InTa3N6 [Amm2], no spin by r2SCAN -> density 9.11 g/cm³, cohesive energy 6.49 eV/atom
strontium cobalt tungstate [C2/m, no. 12] by r2SCAN+U -> density 6.83 g/cm³
Co$_{4}$Ni$_{5}$PtCu$_{2}$ [I4/mmm, no. 139] by r2SCAN -> density 10.54 g/cm³, mean distance to the nearest neighbour 2.463 Å, lattice constant a 3.548 Å, lattice constant c 21.31 Å, mean distance from Pt to its 12 nearest neighbours 2.561 Å, mean distance from Ni to its 12 nearest neighbours 2.500 Å
Ti$_{3}$Ir$_{3}$Ge$_{2}$Si [P-62m, no. 189] by r2SCAN -> density 11.05 g/cm³, mean distance to the nearest neighbour 2.538 Å, lattice constant a 6.407 Å, lattice constant c 3.777 Å, mean distance from the Ti site to its 11 nearest neighbours 2.837 Å
PbSnTe$_{2}$ [R-3m, no. 166] by r2SCAN+rVV10 -> density 7.32 g/cm³, energy above competing phases 5 meV/atom, cohesive energy 3.28 eV/atom
a-Hf$_{13.6}$Zr$_{12.1}$Al$_{11}$O$_{53.8}$N$_{9.5}$ by r2SCAN+rVV10 (remark: a learned potential made the glass) -> density 6.651 g/cm³, Young's modulus 149.548 GPa, mean coordination of the cations 5.734, mean bond length 2.055 Å, formation energy -3.237 eV/atom
NbSeSH [R3m, no. 160], 1/1 superlattice by r2SCAN+D3(BJ) -> density 5.387 g/cm³, mean distance to the nearest neighbour 2.250 Å, lattice constant a 3.371 Å, lattice constant c 19.26 Å, mean distance from S to its 6 nearest neighbours 2.542 Å, mean distance from Se to its 6 nearest neighbours 2.615 Å
potassium tetraperoxochromate(V) [I-42m, no. 121] by r2SCAN -> density 2.92 g/cm³, energy above competing phases 220 meV/atom, cohesive energy 3.67 eV/atom; vs experiment: density 2.89 g/cm³ (tetragonal)
amorphous germanium-tellurium (19 at.% Ge and 81 at.% Te) by a learned potential -> density 5.410 g/cm³, number density 27.808 atoms/nm³, mean coordination 2.566
a-Al$_{21.9}$B$_{10.7}$Na$_{4.9}$Si$_{3.7}$O$_{58.8}$ by r2SCAN+rVV10 (remark: a learned potential made the glass) -> density 2.57 g/cm³
MgAl2SiC3 [Pnma] by r2SCAN -> density 3.07 g/cm³, energy above competing phases 38 meV/atom, cohesive energy 5.38 eV/atom
LaYCr$_{2}$O$_{8}$ [I-4m2, no. 119] by r2SCAN+U -> density 4.52 g/cm³
antiperovskite Mn$_{3}$PtN [Pm-3m, no. 221] by r2SCAN -> density 9.77 g/cm³, energy above competing phases -45 meV/atom, cohesive energy 4.69 eV/atom, states at Fermi level 0.35 per eV per atom
a-Si$_{27.6}$Ge$_{4}$Al$_{2}$O$_{66.3}$ by r2SCAN+rVV10 (remark: a learned potential made the glass) -> density 2.391 g/cm³, Young's modulus 66.6 GPa, mean coordination of the cations 3.99, mean bond length 1.640 Å, formation energy -2.83 eV/atom
HfMnZn2 [R-3m] by r2SCAN -> density 9.56 g/cm³, energy above competing phases 38 meV/atom, cohesive energy 3.32 eV/atom, states at Fermi level 0.39 per eV per atom
amorphous iron-phosphorus-carbon alloy (81 at.% Fe, 13 at.% P and 6 at.% C) by r2SCAN (remark: a learned potential made the glass) -> density 7.147 g/cm³, mean coordination 11.995, mean bond length 2.550 Å, formation energy 0.021 eV/atom
amorphous Zr69Si25Hf6 oxide by r2SCAN+rVV10 (remark: a learned potential made the glass) -> density 5.057 g/cm³, Young's modulus 122.597 GPa, mean coordination of the cations 5.875, mean bond length 2.047 Å, formation energy -3.473 eV/atom
SrTa$_{3}$Au [Pmma, no. 51] by r2SCAN -> density 11.94 g/cm³, energy above competing phases 96 meV/atom, cohesive energy 6.06 eV/atom, states at Fermi level 0.97 per eV per atom
Ba$_{2}$ScBiO$_{2}$Te$_{3}$ [Cm, no. 8] by r2SCAN -> density 5.996 g/cm³, mean distance to the nearest neighbour 2.478 Å, lattice constant a 14.45 Å, lattice constant b 4.316 Å, lattice constant c 9.888 Å, β of the conventional cell 122.1 °
Bi$_{2}$CrS$_{4}$ [P2$_{1}$/m, no. 11] by r2SCAN+rVV10 -> density 6.28 g/cm³, energy above competing phases 58 meV/atom, cohesive energy 3.62 eV/atom, states at Fermi level 0.05 per eV per atom
CaY$_{3}$Te$_{3}$I$_{2}$ [R3m, no. 160] by r2SCAN+rVV10 -> density 5.39 g/cm³, energy above competing phases 40 meV/atom, cohesive energy 4.48 eV/atom, states at Fermi level 0.54 per eV per atom
MoCoPt$_{2}$ [Pmmn, no. 59] by r2SCAN -> density 15.92 g/cm³, energy above competing phases 59 meV/atom, cohesive energy 5.66 eV/atom, states at Fermi level 0.57 per eV per atom
K$_{3}$Na$_{4}$Si$_{3}$(BF$_{4}$)F$_{18}$ [Imm2, no. 44] by r2SCAN -> density 2.81 g/cm³
LaNi$_{3}$Au$_{2}$ [P6/mmm, no. 191] by r2SCAN -> density 11.6 g/cm³
La$_{2}$Cu$_{2}$In [P4/mbm, no. 127] by r2SCAN -> density 7.11 g/cm³, energy above competing phases 7 meV/atom, cohesive energy 3.98 eV/atom, states at Fermi level 0.69 per eV per atom
ordered ScSe$_{0.2}$S$_{0.8}$ [R-3m, no. 166] by r2SCAN -> density 3.94 g/cm³, energy above competing phases 33 meV/atom, cohesive energy 5.50 eV/atom, states at Fermi level 0.59 per eV per atom
CsLaNi$_{3}$Hf$_{2}$Te$_{6}$ [P31m, no. 157] by r2SCAN -> density 5.68 g/cm³, energy above competing phases 80 meV/atom, cohesive energy 4.43 eV/atom
Sb(SO$_{4}$)F$_{3}$ [P2$_{1}$3, no. 198] by r2SCAN+rVV10 -> density 3.66 g/cm³, energy above competing phases -58 meV/atom, cohesive energy 4.01 eV/atom
Ag$_{16}$PdIn$_{15}$Te$_{24}$Se$_{8}$ [P1, no. 1] by r2SCAN+rVV10 -> density 5.95 g/cm³, energy above competing phases 33 meV/atom, cohesive energy 3.09 eV/atom, states at Fermi level 0.00 per eV per atom
BaZr(BO3)2 [R-3c] by r2SCAN+rVV10 -> density 4.43 g/cm³, energy above competing phases -10 meV/atom, cohesive energy 7.01 eV/atom
a-Si$_{24}$Mg$_{14.1}$O$_{62}$ by r2SCAN+rVV10 (remark: a learned potential made the glass) -> density 2.602 g/cm³, Young's modulus 85.153 GPa, mean coordination of the cations 4.241, mean bond length 1.787 Å, formation energy -2.969 eV/atom
IrNiAg$_{3}$Pt$_{2}$ [Cm, no. 8] by r2SCAN -> density 14.85 g/cm³, mean distance to the nearest neighbour 2.681 Å, lattice constant a 9.238 Å, lattice constant b 2.757 Å, lattice constant c 8.496 Å, β of the conventional cell 94.45 °